First-principles data

Y3GaO (Cmcm)
functional: r²SCAN+rVV10
cell volume V: 418.5 Å³
number of atoms in the cell: 20
volume per atom: 20.93 Å³

LiCaUS4 (Imma)
functional: r²SCAN+rVV10
cell volume V: 696.6 Å³
number of formula units Z: 4

columbite CaNb2O6
functional: r²SCAN+rVV10
cell volume V: 446.0 Å³
number of formula units Z: 4
volume per atom: 12.39 Å³

Ca8Pd6CuAg (Fmm2)
functional: r2SCAN
cell volume V (64 atoms): 1523 Å³
volume per atom: 23.80 Å³

Zr5CuSb3 (P63/mcm)
functional: r²SCAN+rVV10
cell volume V (Z = 2): 370.3 Å³

Lu8Te (P-62m)
functional: r2SCAN
cell volume V (Z = 1): 255.7 Å³

WCu (P-1)
functional: PBEsol
cell volume V: 54.96 Å³
number of atoms in the cell: 4
volume per atom: 13.74 Å³

wurtzite HgS (P63mc)
functional: PBEsol
cell volume V: 102.2 Å³
number of atoms in the cell: 4

KVTe2 (R3m)
functional: SevenNet-0 (machine-learned potential)
cell volume V (hexagonal axes): 372.7 Å³
number of atoms in the cell: 12

TiMoCo6 (Fm-3m)
functional: PET-OMat-S (machine-learned potential)
cell volume V (Z = 4): 365.5 Å³
volume per atom: 11.42 Å³

Nb6AlSn (Pm-3)
functional: HSE06
cell volume V (Z = 1): 142.3 Å³

MgZn5GeO8 (Immm)
functional: rigid-ion Morse (force field)
cell volume V (30 atoms): 293.2 Å³

InAl3SbAs3 (Pm)
functional: MACE-MPA-0 (machine-learned potential)
cell volume V: 210.6 Å³
number of formula units Z: 1
volume per atom: 26.33 Å³

hcp Ag (P63/mmc)
functional: HSE06
cell volume V: 35.48 Å³
number of atoms in the cell: 2

CsCrO3Cl (Pnma)
functional: r2SCAN
cell volume V: 522.0 Å³
number of atoms in the cell: 24

Ga4AlPSb4 (Cm)
functional: LDA
cell volume V: 526.9 Å³
number of formula units Z: 2